Computed values

LiBa3NbO6 in R-3c
functional: DFT-r2SCAN
in-plane (ab) electron effective mass: 1.7 m₀
electron m* (∥ c): 0.65 m₀

BeInAlSe4 in I-4
functional: DFT-r2SCAN
in-plane (ab) electron effective mass: 0.20 m₀
electron m* (∥ c): 0.52 m₀

Mg2CdBr6 in P-31m
functional: r²SCAN+rVV10
in-plane (ab) electron effective mass: 0.37 m₀
electron m* (∥ c): 0.42 m₀

Pb2SnS4 in Cmmm
functional: r²SCAN+rVV10
electron m* (∥ c): 0.28 m₀
m_e* along b: 0.62 m₀
electron effective mass along [100]: 0.83 m₀

HgCl2 in Pnma
functional: r²SCAN+rVV10
electron effective mass along [100]: 0.39 m₀
electron m* (∥ c): 0.58 m₀
m_e* along b: 0.87 m₀

CuAl(SO4)2Cl·14H2O in P-1
functional: r²SCAN+rVV10
electron effective mass at 7° from [110]: 6.9 m₀
electron effective mass at 8° from [1−10]: 9.7 m₀

KCeTe2 in R-3m
functional: r²SCAN+rVV10
in-plane (ab) electron effective mass: 12 m₀

C12H12Ag2N8Zn in P-421c
functional: r²SCAN+rVV10
in-plane (ab) electron effective mass: 27 m₀
electron m* (∥ c): 1.6 m₀

C3H5Cl3MnN2 in C2/c
functional: r²SCAN+rVV10
m_e* along b: 3.8 m₀
electron effective mass at 4° from [10−1]: 48 m₀

NiCoGeO4 in Imma
functional: r²SCAN+U
m_e* along b: 0.36 m₀
electron effective mass along [100]: 0.36 m₀
electron m* (∥ c): 0.37 m₀

InTaO4 in C2/m
functional: DFT-r2SCAN
m_e* along b: 0.65 m₀
m_e* at 34° from a: 0.66 m₀
electron mass 34° off the ab-plane normal: 0.95 m₀

Hf(HPO3)2 in P-3
functional: r²SCAN+rVV10
in-plane (ab) electron effective mass: 0.76 m₀
electron m* (∥ c): 2.6 m₀

Rb3LaPm2S6 in C2/m
functional: r²SCAN+rVV10
m_e* along b: 0.55 m₀
m_e* at 3° from a: 0.56 m₀
electron mass 3° off the ab-plane normal: 0.70 m₀

K2Ag2SnTe4 in Fmm2
functional: r²SCAN+rVV10
electron effective mass along [100]: 0.32 m₀
electron m* (∥ c): 0.36 m₀
m_e* along b: 0.50 m₀

CaYAgSe3 in Cmcm
functional: DFT-r2SCAN
electron effective mass along [100]: 0.42 m₀
electron m* (∥ c): 1.4 m₀
m_e* along b: 1.7 m₀

AgAuF5 in P-1
functional: DFT-r2SCAN
electron effective mass along [100]: 0.36 m₀
electron effective mass at 2° from [01−1]: 8.7 m₀